DFT results

crystal	symmetry	method	result
AlLa	Pm-3m	BEEF-vdW	volume of the unit cell 55.13 Å³; number of formula units Z 1; volume per atom 27.57 Å³
Hf3ZrO8	Cm	HSE	unit-cell volume (48 atoms) 470.1 Å³; volume per atom 9.794 Å³
Ru1 Se1 Te1 Ti6	P-6, hexagonal	PET-OMat-S (machine-learned potential)	cell volume V (Z = 1) 153.7 Å³
Co1 Si3 Zr3	C2/m, monoclinic	r²SCAN	volume of the unit cell 459.0 Å³; number of atoms in the cell 28
chalcopyrite ZnSiN2	-	r²SCAN	unit-cell volume 163.9 Å³; number of atoms in the cell 16
LuBiSe	P4/nmm	r2SCAN+rVV10	conventional cell volume (6 atoms) 154.2 Å³
Be1 V2	I4/mcm, tetragonal	r²SCAN	unit cell volume (12 atoms) 142.3 Å³; volume per atom 11.86 Å³
orthorhombic tridymite (SiO2)	C2221	GGA-PBEsol	unit cell volume (24 atoms) 367.2 Å³